Calculated properties

Al2Zn9La3 (Immm) was studied in r2SCAN meta-GGA, where its field gradient Vzz (Al) equals 1.09 ×10²¹ V/m², its field gradient's asymmetry (Al) equals 0.87, its quadrupole coupling size (Al) equals 3.85 MHz and its highest NQR line (Al) equals 1.04 MHz. Within r2SCAN meta-GGA, GdLa2O3 (Immm) is found to have a net magnetic moment of 0.00 μB/atom. Within r2SCAN + SOC, ZnFe8Hf3 (R3m) is found to have a spin magnetisation of 1.07 T. AlGaIrCa (Cmc21) was studied in r2SCAN meta-GGA, where its reflectance (450 nm) equals 43 %, its reflectance (550 nm) equals 52 %, its reflectance (633 nm) equals 62 % and its reflectance (650 nm) equals 61 %. Within r2SCAN+U, Ba2LaWO6 (P21/c) is found to have a theoretical least direct gap of 1.18 eV and a theoretical band gap with spin-orbit coupling of 1.08 eV. Cu3Se2 (R32) was studied in HSE06 hybrid DFT, where its sizes of the largest moments within atomic spheres (Se) equals 0.16 μB and its sizes of the largest moments within atomic spheres (Cu) equals 0.14 μB. AgCu2SbTe4 (I-42m) (+1.5% biaxial strain in the (110) plane) was studied in r2SCAN meta-GGA, where its volume equals 30.1 Å³/atom. Ga2Ba3Ge2 (Immm) was studied in r2SCAN meta-GGA, where its phonon-limited resistivity at 300 K along the best direction in r2SCAN equals 52.61 μΩ cm, its ratio of the highest to the lowest resistivity by direction in r2SCAN equals 14.73, its phonon-limited resistivity at 77 K by Ziman's formula in r2SCAN equals 21.25 μΩ cm, its rise of the phonon-limited resistivity with temperature at 300 K in r2SCAN equals 0.345 % per K, its Drude lifetime of the electrons at 300 K in r2SCAN equals 10.3 fs and its plasma energy in r2SCAN equals 2.16 eV. LaNiCuGa2 (P4/nmm) was studied in r2SCAN meta-GGA, where its plasma frequency equals 4.32 eV, its rms Fermi velocity equals 4.10 ×10⁵ m/s, its resistivity times mean free path equals 12.0 ×10⁻¹⁶ Ω m², its lowest plasma frequency equals 3.25 eV, its highest plasma frequency equals 4.76 eV and its resistivity times mean free path along best axis equals 9.70 ×10⁻¹⁶ Ω m². KInO2 (P63/mmc) (-1% biaxial strain in the (11-20) plane) was studied in DFT (PBEsol) (remark: without LO-TO splitting), where its highest zone-center phonon frequency equals 500 cm-1. Within rMS-RPBEl, InNbO4 (indium orthoniobate) (Pnc2) (+2.4% biaxial strain parallel to (001)) is found to have an energy relative to the unstrained cell of 11.10 meV/atom and a mean in-plane stress, positive in tension of 6.376 GPa. Within r2SCAN + SOC, electrons as charge carriers in WO5Te (Cc) is found to have a highest power factor over relaxation time (300 K) of 22 ×10¹⁰ W/(m K² s), a highest power factor over relaxation time (600 K) of 36 ×10¹⁰ W/(m K² s) and a highest power factor over relaxation time (900 K) of 42 ×10¹⁰ W/(m K² s).